DFT results

Pr₂Fe₂O₃S₂ (space group I4/mmm) by HSE06 (remark: 4f levels left out) => calculated electronic band gap 3.0 eV
SrPdZrTe₃ (space group P2₁/m) by r²SCAN+rVV10 => total DOS at the Fermi energy calculated with SOC 0.10 per eV per atom
K₂NdErTe₄ (space group P2/m) by r²SCAN+rVV10 => average electron effective mass 0.51 m0
HfRuSi (space group Pnma), (010) facet, film thickness 6.1 Å by vdW-DF-cx (remark: doubtful: it includes the strain energy of another functional's geometry) => specific surface energy 2.8 J/m2